When tetragonal Mg₂PdPt₉ (space group #123) is calculated with DFT (PBEsol), the volume of the conventional unit cell is 178.9 Å³ and the number of atoms in the cell is 12.
We ran r2SCAN meta-GGA on Mg3CdPdPtCu6 (space group R3m) and found that its unit cell volume (hexagonal axes, Z = 3) is 533.1 Å³.
When monoclinic Bi₂C₄O₆ (space group #12) is calculated with r2SCAN meta-GGA, the unit-cell volume (Z = 2) is 338.4 Å³.
When tetragonal CoIr₃ (space group #139) is calculated with DFT-LDA (remark: doubtful), the unit cell volume is 103.1 Å³, the number of formula units Z is 2 and the volume per atom is 12.89 Å³.
We ran r2SCAN meta-GGA on orthorhombic HfSi₂W₂Zr (space group #38) and found that its unit cell volume is 201.8 Å³ and its number of formula units Z is 2.
We ran DFT (PBEsol) on tetragonal NbRu₂Ta (space group #123) and found that its cell volume V (4 atoms) is 62.28 Å³ and its volume per atom is 15.57 Å³.
We ran r²SCAN+rVV10 on monoclinic Hf₂O₆Te (space group #14) and found that its conventional cell volume (72 atoms) is 897.1 Å³ and its volume per atom is 12.46 Å³.
We ran HSE06 hybrid DFT on K3AlF6 (space group I4/m) and found that its cell volume is 315.6 Å³ and its number of formula units Z is 2.
When rhombohedral BInN₂ (space group #160) is calculated with optB88-vdW, the cell volume V (hexagonal axes) is 131.2 Å³ and the number of atoms in the cell is 12.
When GeSi4C (space group Imm2) is calculated with PET-OMat-S (machine-learned potential), the unit cell volume (Z = 2) is 207.5 Å³.
We ran PET-MAD-S 1.6 (machine-learned potential) on orthorhombic CMo₂ and found that its cell volume V is 149.2 Å³, its number of formula units Z is 4 and its volume per atom is 12.44 Å³.
We ran PBE+D3(BJ) on rhombohedral AsI₆Sb (space group #146) and found that its unit cell volume (hexagonal axes, Z = 3) is 917.2 Å³.